NiPdSi2 (Pmc21, No. 26), (110) face / r2SCAN (remark: on (110), next to Si) / r2SCAN final-state (FS) energy of H2S split into neighbouring adsorbates -1.91 eV